First-principles data

β-niobium oxynitride was studied in r2SCAN+rVV10, where its volume of the conventional unit cell (12 atoms) equals 127.8 Å³.

Within r²SCAN, Na3PS4 (I-43m) is found to have a conventional cell volume of 339.0 Å³ and a number of formula units Z of 2.

vacancy-ordered double perovskite cesium hexachloroplumbate(IV) was studied in GGA-PBE, where its cell volume equals 1275 Å³ and its number of formula units Z equals 4.

Within GGA-PBEsol, NaLi3H4 (Pm-3m) is found to have a unit cell volume (8 atoms) of 77.14 Å³ and a volume per atom of 9.643 Å³.